{"formula": "Eu₄H₉", "sg": "I4/mmm", "xc": "r2SCAN meta-GGA", "unit cell volume (Z = 2) [Å³]": 341.1}
{"formula": "YNaTlCsCl₆", "sg": "F4̄3m", "xc": "DFT-LDA", "cell volume (Z = 4) [Å³]": 1096, "volume per atom [Å³]": 27.41}
{"formula": "ScBiS₃", "sg": "P2₁/m", "xc": "r²SCAN+rVV10", "conventional cell volume [Å³]": 243.6, "number of atoms in the cell": 10}
{"formula": "green phase Y-211", "xc": "r²SCAN+U", "unit-cell volume [Å³]": 493.2, "number of atoms in the cell": 36}
{"formula": "TcReTe₄", "sg": "P1̄", "xc": "r²SCAN+rVV10", "unit cell volume [Å³]": 310.1, "number of atoms in the cell": 12, "volume per atom [Å³]": 25.84}
{"formula": "SrIr3Ge2", "sg": "P6/mmm", "xc": "r2SCAN meta-GGA", "cell volume [Å³]": 106.4, "number of formula units Z": 1, "volume per atom [Å³]": 17.73}
{"formula": "CoMoVTi", "sg": "P4mm", "xc": "r2SCAN meta-GGA", "unit cell volume (Z = 1) [Å³]": 55.56, "volume per atom [Å³]": 13.89}
{"formula": "BiTi₂Hf₂Sb", "sg": "I4mm", "xc": "optB88-vdW", "unit cell volume [Å³]": 255.9, "number of atoms in the cell": 12}